Within DFT-PBE, CrWN₂ (Imm2) is found to have a conventional cell volume (Z = 2) of 75.85 Å³.
MoRu3Ge4 (R3) was studied in DFT-PBEsol, where its cell volume (hexagonal axes) equals 343.5 Å³ and its number of formula units Z equals 3.
Within GFN1-xTB (tight binding), Ti₃NbCN₃ (Pmm2) is found to have a unit cell volume of 70.21 Å³, a number of atoms in the cell of 8 and a volume per atom of 8.777 Å³.
Within DFT-r2SCAN, YGa2 (P6/mmm) is found to have a volume of the unit cell (Z = 1) of 62.46 Å³.
Cu₂CdSiTe₂Se₂ (Fmm2) was studied in HSEsol, where its unit cell volume (32 atoms) equals 784.3 Å³.
Within DFT-PBEsol, NaMnPO₅ (P1̄) is found to have a unit cell volume of 167.3 Å³ and a number of formula units Z of 2.
Within DFT (LDA), cubic BaSnO₃ (Pm3̄m) is found to have a volume of the unit cell of 68.39 Å³, a number of formula units Z of 1 and a volume per atom of 13.68 Å³.
KAcMo2O8 (P-3m1) was studied in DFT-HSE06, where its unit-cell volume equals 250.1 Å³ and its number of formula units Z equals 1.
Within DFT-r2SCAN, Ba5B29O4 (P21/c) is found to have a cell volume V (152 atoms) of 1636 Å³.
Within DFT-PBEsol, Ti₆Mo₂AlCo₃ (Cmmm) is found to have a cell volume of 336.6 Å³ and a number of atoms in the cell of 24.
Within TPSS, In₂Ag₁₂AlGa (I4/mmm) is found to have a volume of the conventional unit cell of 559.1 Å³ and a number of atoms in the cell of 32.
Within optB88-vdW, 2H-WTe2 (P63/mmc) is found to have a conventional cell volume of 161.7 Å³, a number of formula units Z of 2 and a volume per atom of 26.94 Å³.
Within r2SCAN+D4, Sb(ClO₂)Cl₂ (C2/c) is found to have a conventional cell volume (Z = 4) of 609.8 Å³ and a volume per atom of 25.41 Å³.
HfZrCSb (P3̄m1) was studied in DFT-PBEsol, where its unit cell volume equals 137.6 Å³, its number of formula units Z equals 2 and its volume per atom equals 17.20 Å³.
Ge₂Ga₂S₅ (P3̄m1) was studied in DFT (LDA), where its conventional cell volume (Z = 1) equals 163.6 Å³ and its volume per atom equals 18.17 Å³.
Within DFT-HSE06, full-Heusler TiFe2Ge (Fm-3m) is found to have a volume of the conventional unit cell (16 atoms) of 186.6 Å³ and a volume per atom of 11.66 Å³.